We ran DFT-r2SCAN on AgZnGaS3 (Cm) and found that its average Ag vibrational frequency ω_av is 72 cm^-1, its average Zn vibrational frequency ω_av is 146 cm^-1, its average Ga vibrational frequency ω_av is 179 cm^-1 and its average S vibrational frequency ω_av is 267 cm^-1.
When YbBr₂ (ytterbium(II) bromide) (Pbca) is calculated with r2SCAN+rVV10, the average Yb vibrational frequency ω_av is 76 cm^-1 and the average Br vibrational frequency ω_av is 106 cm^-1.